First-principles data

- SiC₃ [Cm, No. 8]: r²SCAN unit cell volume 135.3 Å³, number of formula units Z 4
- lithium monoboride [P6/mmm, No. 191]: r²SCAN cell volume (4 atoms) 45.56 Å³
- CeFeGe2 [Cmcm]: r²SCAN cell volume V 290.7 Å³, number of atoms in the cell 16, volume per atom 18.17 Å³
- ordered Si₀.₅Ge₀.₅ [P6₃/mmc, No. 194]: PET-OMAD-S (machine-learned potential) unit-cell volume 70.34 Å³, number of atoms in the cell 4
- Fe₂Al₃ [P3̄m1, No. 164]: r²SCAN (remark: not the ground state; doubtful) cell volume 73.39 Å³, number of atoms in the cell 5
- Mg₄ZnCd₃Te₈ [R3m, No. 160]: PBEsol unit cell volume (hexagonal axes) 1581 Å³, number of formula units Z 3
- TiCo [Pm-3m]: PBEsol unit cell volume (Z = 1) 25.42 Å³
- 12H-Na₂Ba₆Ru₂V₂O₁₇: r²SCAN cell volume V 879.3 Å³, number of atoms in the cell 58
- Li₅AgTa₂Te₈ [I4̄m2, No. 119]: r²SCAN volume of the unit cell (Z = 2) 1145 Å³
- ZrRuNiSi2 [I-4m2]: PBEsol unit cell volume 142.9 Å³, number of atoms in the cell 10
- MnNi [Amm2]: LDA cell volume 39.88 Å³, number of atoms in the cell 4
- LaTlSeTe [R3m]: MACE-MPA-0 (machine-learned potential) unit cell volume (hexagonal axes) 431.5 Å³, number of formula units Z 3